DFT results

- Bi6MnTe10 [R-3m]: r²SCAN+rVV10 spin splitting between the valence band edges 0.02 eV, absolute difference between majority- and minority-spin CBM energies 0.01 eV
- La2YMg [P4mm]: DFT (r2SCAN) V/N 34 A^3/atom